Calculated properties

| Compound | Space group | Theory | Result |
|---|---|---|---|
| La2Ir3CuZn4 | P-4m2, #115 | optPBE-vdW | unit cell volume (Z = 1) 190.7 Å³ |
| Rb4H3Cl | Cmmm | r2SCAN+rVV10 | unit cell volume 465.3 Å³; number of formula units Z 2 |
| ordered PtTe0.75Se1.25 | Pm, #6 | PET-OMAD-S (machine-learned potential) | cell volume V 259.4 Å³; number of atoms in the cell 12 |
| beta-sodium disulfide | P6_3/mmc, #194 | B3LYP | unit-cell volume (8 atoms) 184.4 Å³ |
| TaNbCN | P-1 | GGA-PBEsol | volume of the conventional unit cell (8 atoms) 86.66 Å³ |
| aluminum | R-3m, #166 | PET-OMAD-S (machine-learned potential) | volume of the unit cell (hexagonal axes) 830.9 Å³; number of atoms in the cell 36; volume per atom 23.08 Å³ |
| TlHgIrF6 | P-31c, #163 | r²SCAN | unit cell volume 333.2 Å³; number of formula units Z 2 |
| KMg2Cd2P3 | R-3m, #166 | r2SCAN+rVV10 | volume of the unit cell (hexagonal axes, 24 atoms) 565.2 Å³ |
| monoclinic barium bismuthate | C2/m, #12 | PET-OMat-S (machine-learned potential) | unit cell volume (20 atoms) 344.9 Å³ |
| indium(III) oxide | P-3, #147 | r2SCAN+rVV10 | cell volume V (30 atoms) 418.5 Å³ |
| PbOsBr6 | C2/c, #15 | r2SCAN+rVV10 | volume of the conventional unit cell 921.0 Å³; number of atoms in the cell 32 |
| ordered Sn0.1Ge0.3Si0.6 | Imm2, #44 | r²SCAN | unit cell volume 442.6 Å³; number of atoms in the cell 20 |